First-principles data

According to DFT (r2SCAN), Ru<sub>5</sub>Nb<sub>3</sub>B<sub>2</sub> (100) (P4/mbm, no. 127) has an adsorption energy of whole H2O in r2SCAN of -1.06 eV.